HSE06 gives tetragonal calcium disulphide [I4/mcm, tetragonal] (lattice parameters set to BaS2 values) a calculated lowest direct bandgap of 2.701 eV.